Simulation summary

formula, symmetry, functional, result
molybdenum diphosphide (MoP2), C2/m, PET-OMAD-S (machine-learned potential), lowest optical phonon at the zone centre (negative if imaginary) 178.3 cm⁻¹; mean linear thermal expansion coefficient at 300 K 5.935 10⁻⁶/K; mean Grüneisen parameter at 300 K 1.274; heat capacity at constant pressure at 300 K 64.05 J/(mol K); entropy at 298.15 K 61.92 J/(mol K)
NiAs-type scandium monotelluride (ScTe), -, PET-OMAD-S (machine-learned potential), lowest optical phonon at the zone centre (negative if imaginary) 114.6 cm⁻¹; mean linear thermal expansion coefficient at 300 K 10.77 10⁻⁶/K; thermal expansion coefficient across the c axis at 300 K -12.93 10⁻⁶/K; thermal expansion coefficient along the c axis at 300 K 58.17 10⁻⁶/K; mean Grüneisen parameter at 300 K 1.196; heat capacity at constant pressure at 300 K 48.24 J/(mol K)